Simulation summary

According to G0W0 with the Bethe-Salpeter equation (from r2SCAN), La2WO6 (space group I-42m) has a lowest G₀W₀-BSE excitation energy at Q = 0 of 5.34 eV and a computed E_b of the optical-gap exciton of 1.25 eV.
According to G0W0 with the Wannier-Mott model (from r2SCAN), Bi2Sr3Ba3N2 (space group P63/mmc) has a lowest G₀W₀-BSE excitation energy at Q = 0 of 1.48 eV.